First-principles data

With r2SCAN, we obtain for PtSn2 in P21/c a reflectance at 450 nm of 59 %, a reflectance at 550 nm of 51 %, a reflectance at 633 nm of 48 % and a reflectance at 650 nm of 49 %.